Simulation summary

Crystal	Symmetry	Case	Functional	Result
CdTe(110) (F-43m) grown on InI(010) (Cmcm), lattice match 2	-	-	r²SCAN+rVV10	work of separation 0.228 J/m²; shortest distance across 3.16 Å; interface dipole 0.233 eV
Ca<sub>2</sub>NbWO<sub>6</sub>	P2<sub>1</sub>/c	at 600 K	r²SCAN+U	median free path (heat carriers) 15 nm; median speed (heat carriers) 3.3 km/s; median lifetime (heat carriers) 3.7 ps